Calculated properties

At the r2SCAN level, hexagonal K6CdO4 (potassium cadmium oxide) (P63mc, no. 186) shows a stiffness matrix element C11 of 62.0 GPa, a stiffness matrix element C12 of 30.9 GPa, a stiffness matrix element C13 of 24.9 GPa, a stiffness matrix element C33 of 64.3 GPa and a stiffness matrix element C44 of 17.6 GPa. At the r2SCAN level, tetragonal ScAgIn2 intermetallic (P4/mmm, no. 123) shows a stiffness matrix element C11 of 116 GPa, a stiffness matrix element C12 of 53.7 GPa, a stiffness matrix element C13 of 59.1 GPa, a stiffness matrix element C33 of 115 GPa, a stiffness matrix element C44 of 45.5 GPa and a stiffness matrix element C66 of 43.5 GPa. At the r2SCAN level, tetragonal MnNi2PdN (manganese nickel palladium nitride) (P4/mmm, no. 123) shows a stiffness matrix element C11 of 331 GPa, a stiffness matrix element C12 of 143 GPa, a stiffness matrix element C13 of 126 GPa, a stiffness matrix element C33 of 320 GPa, a stiffness matrix element C44 of 70.0 GPa and a stiffness matrix element C66 of 76.8 GPa. According to r2SCAN, monoclinic La3Rh4In2 intermetallic (C2/m, no. 12) (remark: elastically unstable) has a stiffness matrix element C44 of -1.9 GPa, a stiffness matrix element C55 of 31.0 GPa, a stiffness matrix element C66 of 10.2 GPa, a stiffness matrix element C15 of -1.4 GPa, a stiffness matrix element C25 of -6.4 GPa and a stiffness matrix element C35 of 16.7 GPa. According to r2SCAN, monoclinic W3Al2Si4 (tungsten aluminum silicide) (C2, no. 5) has a stiffness matrix element C11 of 422 GPa, a stiffness matrix element C12 of 96.9 GPa, a stiffness matrix element C13 of 110 GPa, a stiffness matrix element C22 of 399 GPa, a stiffness matrix element C23 of 113 GPa and a stiffness matrix element C33 of 483 GPa. At the r2SCAN level, orthorhombic NiPt6Zn5 intermetallic (Immm, no. 71) shows a stiffness matrix element C44 of 92.2 GPa, a stiffness matrix element C55 of 110 GPa and a stiffness matrix element C66 of 89.9 GPa. According to r²SCAN+U+rVV10, monoclinic NH4V(NH3)O(PO4) (P21, no. 4) has a stiffness matrix element C11 of 67.0 GPa, a stiffness matrix element C12 of 36.8 GPa, a stiffness matrix element C13 of 37.6 GPa, a stiffness matrix element C22 of 90.2 GPa, a stiffness matrix element C23 of 30.3 GPa and a stiffness matrix element C33 of 62.0 GPa. At the r2SCAN level, tetragonal YZrPt6 intermetallic (P4/mmm, no. 123) shows a stiffness matrix element C11 of 298 GPa, a stiffness matrix element C12 of 168 GPa, a stiffness matrix element C13 of 166 GPa, a stiffness matrix element C33 of 295 GPa, a stiffness matrix element C44 of 110 GPa and a stiffness matrix element C66 of 114 GPa. According to r2SCAN, tetragonal Mn2Ni9Ge (manganese nickel germanide) (P4/mmm, no. 123) has a stiffness matrix element C11 of 270 GPa, a stiffness matrix element C12 of 155 GPa, a stiffness matrix element C13 of 155 GPa, a stiffness matrix element C33 of 267 GPa, a stiffness matrix element C44 of 134 GPa and a stiffness matrix element C66 of 136 GPa. At the r²SCAN+rVV10 level, tetragonal MnFeTe2 (manganese iron telluride) (P-4m2, no. 115) shows a stiffness matrix element C11 of 48.5 GPa, a stiffness matrix element C12 of 6.0 GPa, a stiffness matrix element C13 of 11.3 GPa, a stiffness matrix element C33 of 26.9 GPa, a stiffness matrix element C44 of 10.4 GPa and a stiffness matrix element C66 of 15.2 GPa. According to r²SCAN+rVV10, trigonal BiHfSe (bismuth hafnium selenide) (P3m1, no. 156) has a stiffness matrix element C11 of 89.2 GPa, a stiffness matrix element C12 of 27.3 GPa, a stiffness matrix element C13 of 10.6 GPa, a stiffness matrix element C33 of 46.6 GPa, a stiffness matrix element C44 of 12.4 GPa and a stiffness matrix element C14 of -5.1 GPa. According to r2SCAN, cubic Sc4AuGa12 intermetallic (Im-3m, no. 229) has a stiffness matrix element C11 of 150 GPa, a stiffness matrix element C12 of 60.9 GPa and a stiffness matrix element C44 of 45.1 GPa. According to r2SCAN, hexagonal Zr5MnSb3 (zirconium manganese antimonide) (P-62m, no. 189) has a stiffness matrix element C11 of 203 GPa, a stiffness matrix element C12 of 86.3 GPa, a stiffness matrix element C13 of 54.4 GPa, a stiffness matrix element C33 of 237 GPa and a stiffness matrix element C44 of 50.1 GPa. At the r2SCAN level, monoclinic Sc2Hf3Fe2 intermetallic (C2/m, no. 12) shows a stiffness matrix element C11 of 135 GPa, a stiffness matrix element C12 of 64.4 GPa, a stiffness matrix element C13 of 77.0 GPa, a stiffness matrix element C22 of 153 GPa, a stiffness matrix element C23 of 70.2 GPa and a stiffness matrix element C33 of 143 GPa. At the r²SCAN+rVV10 level, triclinic C12H11ClN4O (P-1, no. 2) shows a stiffness matrix element C44 of 7.2 GPa, a stiffness matrix element C55 of 10.3 GPa, a stiffness matrix element C66 of 12.0 GPa, a stiffness matrix element C14 of -4.5 GPa, a stiffness matrix element C15 of -4.9 GPa and a stiffness matrix element C16 of 10.2 GPa. According to r2SCAN, monoclinic BeGeAsP (Cc, no. 9) has a stiffness matrix element C11 of 178 GPa, a stiffness matrix element C12 of 21.8 GPa, a stiffness matrix element C13 of 51.1 GPa, a stiffness matrix element C22 of 178 GPa, a stiffness matrix element C23 of 51.2 GPa and a stiffness matrix element C33 of 151 GPa. According to r2SCAN, orthorhombic TiVB4 (titanium vanadium boride) (Immm, no. 71) has a stiffness matrix element C44 of 258 GPa, a stiffness matrix element C55 of 255 GPa and a stiffness matrix element C66 of 301 GPa. According to r2SCAN, monoclinic Ga2Al intermetallic (C2/m, no. 12) has a stiffness matrix element C11 of 96.0 GPa, a stiffness matrix element C12 of 49.3 GPa, a stiffness matrix element C13 of 56.2 GPa, a stiffness matrix element C22 of 101 GPa, a stiffness matrix element C23 of 59.5 GPa and a stiffness matrix element C33 of 119 GPa. At the r2SCAN level, Ca4AuZn (P4/mmm) shows a stiffness matrix element C11 of 56.4 GPa, a stiffness matrix element C12 of 19.3 GPa, a stiffness matrix element C13 of 19.0 GPa, a stiffness matrix element C33 of 42.0 GPa, a stiffness matrix element C44 of 15.8 GPa and a stiffness matrix element C66 of 17.2 GPa. At the r2SCAN level, orthorhombic Y3ReB7 (yttrium rhenium boride) (Cmcm, no. 63) shows a stiffness matrix element C11 of 345 GPa, a stiffness matrix element C12 of 84.0 GPa, a stiffness matrix element C13 of 89.7 GPa, a stiffness matrix element C22 of 324 GPa, a stiffness matrix element C23 of 88.8 GPa and a stiffness matrix element C33 of 384 GPa. According to r²SCAN+rVV10, triclinic C22H34N2Ni2O20 (P-1, no. 2) has a stiffness matrix element C44 of 21.3 GPa, a stiffness matrix element C55 of 10.5 GPa, a stiffness matrix element C66 of 6.8 GPa, a stiffness matrix element C14 of -1.7 GPa, a stiffness matrix element C15 of 2.7 GPa and a stiffness matrix element C16 of 0.9 GPa. At the r2SCAN level, hexagonal YSc2Zn6 intermetallic (P6/mmm, no. 191) shows a stiffness matrix element C11 of 180 GPa, a stiffness matrix element C12 of 45.0 GPa, a stiffness matrix element C13 of 49.1 GPa, a stiffness matrix element C33 of 103 GPa and a stiffness matrix element C44 of 48.8 GPa. According to r2SCAN, orthorhombic YFeB2 (yttrium iron boride) (Pnma, no. 62) has a stiffness matrix element C11 of 273 GPa, a stiffness matrix element C12 of 48.6 GPa, a stiffness matrix element C13 of 67.5 GPa, a stiffness matrix element C22 of 323 GPa, a stiffness matrix element C23 of 80.6 GPa and a stiffness matrix element C33 of 226 GPa. According to r2SCAN, ZrNb2Al4 (I4/mmm) has a stiffness matrix element C11 of 244 GPa, a stiffness matrix element C12 of 97.6 GPa, a stiffness matrix element C13 of 77.2 GPa, a stiffness matrix element C33 of 238 GPa, a stiffness matrix element C44 of 94.3 GPa and a stiffness matrix element C66 of 133 GPa. According to r2SCAN, LiGaSiO4 (R3) has a stiffness matrix element C15 of 0.6 GPa. At the r²SCAN+rVV10 level, triclinic C20H28N6O6 (P-1, no. 2) shows a stiffness matrix element C45 of -6.7 GPa, a stiffness matrix element C46 of 0.7 GPa and a stiffness matrix element C56 of -2.1 GPa. According to r2SCAN, monoclinic Ba3Cu4Si2 (barium copper silicide) (C2/m, no. 12) has a stiffness matrix element C44 of 20.2 GPa, a stiffness matrix element C55 of 15.4 GPa, a stiffness matrix element C66 of 12.6 GPa, a stiffness matrix element C15 of -8.4 GPa, a stiffness matrix element C25 of 0.7 GPa and a stiffness matrix element C35 of 1.7 GPa. At the r2SCAN level, cubic ZrPdZn2 intermetallic (F-43m, no. 216) shows a stiffness matrix element C11 of 152 GPa, a stiffness matrix element C12 of 126 GPa and a stiffness matrix element C44 of 55.4 GPa. At the r2SCAN level, tetragonal Y4MgAg5 intermetallic (P4/mmm, no. 123) shows a stiffness matrix element C11 of 97.1 GPa, a stiffness matrix element C12 of 54.5 GPa, a stiffness matrix element C13 of 55.6 GPa, a stiffness matrix element C33 of 108 GPa, a stiffness matrix element C44 of 29.5 GPa and a stiffness matrix element C66 of 38.3 GPa. At the r²SCAN+rVV10 level, monoclinic TaNi2TeSe2 (P21/m, no. 11) shows a stiffness matrix element C44 of 40.5 GPa, a stiffness matrix element C55 of 22.7 GPa, a stiffness matrix element C66 of 16.0 GPa, a stiffness matrix element C15 of 4.8 GPa, a stiffness matrix element C25 of 11.0 GPa and a stiffness matrix element C35 of 32.7 GPa. According to r2SCAN, monoclinic Co2Ir intermetallic (C2/m, no. 12) has a stiffness matrix element C11 of 373 GPa, a stiffness matrix element C12 of 193 GPa, a stiffness matrix element C13 of 132 GPa, a stiffness matrix element C22 of 327 GPa, a stiffness matrix element C23 of 181 GPa and a stiffness matrix element C33 of 375 GPa. At the r2SCAN level, tetragonal Mg3Ag4In intermetallic (P4/mmm, no. 123) shows a stiffness matrix element C11 of 138 GPa, a stiffness matrix element C12 of 20.8 GPa, a stiffness matrix element C13 of 66.3 GPa, a stiffness matrix element C33 of 94.5 GPa, a stiffness matrix element C44 of 56.1 GPa and a stiffness matrix element C66 of 12.2 GPa.